Crystal & Space group & Method & Result \\
\hline
Ni2SbTe & P-6m2 & r2SCAN+rVV10 & unit cell volume 69.92 Å³; number of atoms in the cell 4 \\
AgSbTe & C2/m & HSE06 & volume of the conventional unit cell 358.3 Å³; number of formula units Z 4 \\
spinel cadmium indate & Fd$\bar{3}$m & PBE0 & cell volume 776.2 Å³; number of atoms in the cell 56 \\
vanadium platinum silicide VPtSi & F$\bar{4}$3m & WC & volume of the unit cell (Z = 4) 191.9 Å³ \\
VCrC & P-31m & r2SCAN+rVV10 & conventional cell volume 182.8 Å³; number of formula units Z 6 \\
BaTiO$_{2}$(O$_{2}$) & Pna2$_{1}$ & r²SCAN & cell volume 385.9 Å³; number of atoms in the cell 24; volume per atom 16.08 Å³ \\
CeFe10Si2 & #12 & r²SCAN & unit cell volume (26 atoms) 339.8 Å³ \\
AuSn4Sb2 & C2/m & r²SCAN & volume of the conventional unit cell (Z = 2) 409.7 Å³; volume per atom 29.27 Å³ \\